Task: estimate the SevenNet-0+D3(BJ) (machine-learned potential) result for PbK2GeO4 in C2, monoclinic.
Answer: cell volume 281.7 Å³, number of formula units Z 2 and volume per atom 17.60 Å³

Q: What does r2SCAN+rVV10 give for VMoS2Te2 in P-6m2, hexagonal?
A: The cell volume is 129.0 Å³ and the number of atoms in the cell is 6.

Q: What does DFT-PBE give for rutile TiO2 in P42/mnm?
A: The cell volume (6 atoms) is 64.07 Å³.

Q: What does r2SCAN+rVV10 give for SnNaCl3 in Imm2, orthorhombic?
A: The cell volume is 282.2 Å³ and the number of atoms in the cell is 10.